Simulation summary

Task: estimate the PET-OMat, on slabs that it relaxed and DFT didn't result for Ba$_{2}$MnGe$_{2}$O$_{7}$ in P$\bar{4}$2$_{1}$m (face: (0 0 1)).
Answer: average surface energy of the equilibrium crystal shape from slabs relaxed only with a machine-learning potential 0.72 J m⁻², area fraction of the dominant facet family in the Wulff shape (slabs relaxed by MLIP only) 38 %, Wulff shape flatness (slabs relaxed with an MLIP only) 1.28, elongation of the equilibrium crystal habit, based on surface slabs optimised with a machine-learned potential alone 1, sphericity Ψ of the Wulff construction from MLIP-relaxed slabs without DFT relaxation 0.94 and relative area of {001} on the equilibrium crystal shape (ECS), from slabs optimised with an ML interatomic potential alone 1 %